When Cu1 Ge3 La2 Pt4 (P-4m2, #115) is calculated with r²SCAN, the E_hull is 8 meV atom⁻¹, the atomization energy per atom is 5.57 eV atom⁻¹, the Fermi-level density of states is 0.41 per eV per atom, the band-structure Sommerfeld coefficient γ_band is 9.6 mJ/(mol K²), the calculated density is 11.6 g/cm^3 and the SOC-corrected formation energy is -0.943 eV atom⁻¹.

We ran r²SCAN on Cu1 Rh6 Ti5 (Immm, #71) and found that its E_hull is 15 meV atom⁻¹, its atomization energy per atom is 5.75 eV atom⁻¹, its Fermi-level density of states is 0.72 per eV per atom, its band-structure Sommerfeld coefficient γ_band is 20.5 mJ/(mol K²) and its calculated density is 8.85 g/cm^3.

We ran r²SCAN on Al4 Cr1 Rh5 (P4/mmm, #123) and found that its E_hull is 10 meV atom⁻¹, its atomization energy per atom is 5.46 eV atom⁻¹, its Fermi-level density of states is 0.49 per eV per atom, its band-structure Sommerfeld coefficient γ_band is 11.5 mJ/(mol K²) and its calculated density is 8.38 g/cm^3.

When As2 Mn1 Y6 (P-62m, #189) is calculated with PBEsol+DMFT, the electronic heat capacity coefficient is 33.147 mJ/(mol K²).

When Ca2Rh4GaSn3 (P-4m2) is calculated with r²SCAN, the E_hull is 27 meV atom⁻¹, the atomization energy per atom is 4.53 eV atom⁻¹, the Fermi-level density of states is 0.47 per eV per atom, the band-structure Sommerfeld coefficient γ_band is 11.0 mJ/(mol K²), the calculated density is 7.42 g/cm^3 and the SOC-corrected formation energy is -0.670 eV atom⁻¹.

We ran r²SCAN on Fe3 Nb2 Rh1 (P6_3/mmc, #194) and found that its E_hull is 59 meV atom⁻¹, its atomization energy per atom is 5.51 eV atom⁻¹, its Fermi-level density of states is 1.01 per eV per atom, its band-structure Sommerfeld coefficient γ_band is 14.22 mJ/(mol K²) and its calculated density is 8.90 g/cm^3.

When H2 O3 P1 Tl1 (Pna2_1, #33) is calculated with r²SCAN, the heat capacity C_v at 50 K is 43.4 J/(mol K), the heat capacity C_v at 100 K is 63.0 J/(mol K), the heat capacity C_v at 200 K is 83.3 J/(mol K), the heat capacity C_v at 298 K is 99.4 J/(mol K), the heat capacity C_v at 600 K is 133.0 J/(mol K) and the heat capacity C_v at 1000 K is 152.6 J/(mol K).

We ran PBEsol+DMFT on Fe1 Ga1 Ru1 (P2_1/m, #11) and found that its electronic heat capacity coefficient is 51.66 mJ/(mol K²).

We ran PBEsol+DMFT on Hf2 In1 Mo1 (Cmmm, #65) and found that its electronic heat capacity coefficient is 5.588 mJ/(mol K²).

We ran r2SCAN+rVV10 on Pt1 Te2 V1 (P2_1/c, #14) and found that its E_hull is 155 meV atom⁻¹, its atomization energy per atom is 4.40 eV atom⁻¹, its Fermi-level density of states is 0.35 per eV per atom, its band-structure Sommerfeld coefficient γ_band is 3.32 mJ/(mol K²), its calculated density is 8.76 g/cm^3 and its SOC-corrected formation energy is -0.365 eV atom⁻¹.

We ran r²SCAN on K1 O8 P2 Pt1 (P-3, #147) and found that its E_hull is 53 meV atom⁻¹, its atomization energy per atom is 4.79 eV atom⁻¹, its Fermi-level density of states is 0.25 per eV per atom, its band-structure Sommerfeld coefficient γ_band is 7.0 mJ/(mol K²), its calculated density is 4.30 g/cm^3 and its SOC-corrected formation energy is -1.798 eV atom⁻¹.

When Fe1 Zr3 (C2/m, #12) is calculated with r²SCAN, the E_hull is 77 meV atom⁻¹, the atomization energy per atom is 5.43 eV atom⁻¹, the Fermi-level density of states is 0.96 per eV per atom, the band-structure Sommerfeld coefficient γ_band is 9.00 mJ/(mol K²) and the calculated density is 6.77 g/cm^3.